[HSE] Ca2YAuO6 in Fm-3m: computed smallest direct gap = 3.772 eV
[r²SCAN+rVV10] PdGa2F8 in C2/m: lattice parameter along the a axis = 11.20 Å, unit cell dimension b = 5.163 Å, length of lattice vector c = 4.734 Å, ρ = 5.234 g/cc, ⟨dNN⟩ = 1.873 Å, interaxial angle β in the conventional cell = 112.7 degrees
[r²SCAN+U] Cu2MgO3 in Cmmm: largest local moment = 0.57 μB, magnetic polarization J = 0.00 T, E(lowest non-FM order) − E(FM) = -147 meV per magnetic atom [experiment: Cu2MgO3 (Pmmn): ordered moment = 0.32 μB (for Cu, very low temperature)]
[r²SCAN] Co2HfSi2 in I4/mmm, +1% uniaxial deformation along [110]: lattice parameter along the a axis = 3.714 Å, length of lattice vector c = 9.524 Å, ρ = 8.911 g/cc, ⟨dNN⟩ = 2.349 Å, shortest Co–neighbor distance in the first coordination shell = 2.222 Å, distance from cobalt to the furthest atom in its first coordination sphere = 2.222 Å
[r²SCAN] TiV3O8 in Cm: nearest-neighbour bond length d(V–O) = 1.66 Å, nearest-neighbour bond length d(Ti–O) = 1.77 Å
[r²SCAN+rVV10] Ir(001) on a Pt-terminated PtCoO2(0001) (delafossite type) substrate: work of interfacial separation per unit area = 6.03 J/m^2, Wad (capped at 2γ_metal) = 6.03 J/m^2, contact angle = 46 degrees, metal–substrate distance = 2.20 Å
[r²SCAN+rVV10] MgGeP2(001)/InGaP2(001) [zincblende (100)] heterojunction (remark: not checked against measurements): barrier height for holes going from MgGeP2 to InGaP2 = -0.27 eV, barrier height for electrons going from InGaP2 to MgGeP2 = 0.03 eV
[r²SCAN] PaMnFeP2 in I-4m2: Pa 6d contribution to N(EF) in states per eV per Pa atom = 0.21, Pa 5f contribution to N(EF) in states per eV per Pa atom = 1.03, Mn 3d contribution to N(EF) in states per eV per Mn atom = 0.35, Fe 3d contribution to N(EF) in states per eV per Fe atom = 0.24, P 3p contribution to N(EF) in states per eV per P atom = 0.051
[r²SCAN+rVV10] KLiThS3 in Cmcm: energy separation between the two highest valence bands = 0.00 eV
[r²SCAN] cesium lead fluorocarbonate in P-6m2: average volume of cesium atoms by Bader partitioning = 33.0 Å³, average volume of lead atoms by Bader partitioning = 21.5 Å³, average volume of carbon atoms by Bader partitioning = 3.5 Å³, average volume of oxygen atoms by Bader partitioning = 15.6 Å³, average volume of fluorine atoms by Bader partitioning = 17.6 Å³
[r²SCAN+U] Ba2Cu2FeO6 in C2/m: electric field gradient (EFG) Vzz at barium nuclei = 4.57 ×10²¹ V/m², (Vxx − Vyy)/Vzz at the Ba site = 0.66, Ba quadrupolar coupling constant CQ (absolute value) = 26.1 MHz, highest ν_NQR(Ba) = 14.0 MHz, electric field gradient (EFG) Vzz at copper nuclei = 3.92 ×10²¹ V/m², (Vxx − Vyy)/Vzz at the Cu site = 0.97
[MACE-MPA-0 (machine-learned potential)] ScGaCO in R-3m, lattice fixed to that of ScAlCO: lowest zone-centre optic mode frequency (negative when imaginary) = 92.86 cm^-1
[r²SCAN] LiPdF4 in P21/c: Néel temperature TN = 40 K, mean-field ordering temperature = 85 K, Curie–Weiss temperature = -74 K, width of the magnon spectrum = 46 meV, maximum magnon velocity v_max = 21 km s⁻¹
[r²SCAN+rVV10] C3H4CuN3S in P21/c (remark: without LO-TO splitting): top zone-centre optical mode = 3259 cm^-1
[r²SCAN with spin–orbit coupling] Cs2AgAuH6 in I4/mmm: spin splitting ΔEVB = 0.00 meV, k-linear spin-splitting coefficient of the valence band = 0.00 eV Å, conduction-band spin splitting = 0.00 meV, conduction-band spin-splitting constant α = 0.00 eV Å
[GGA-PBEsol] Sn2Ge2SeTe3 in Cm (remark: doubtful: the gap is so narrow that the bands may be inverted): CBM effective mass = 0.15 m_e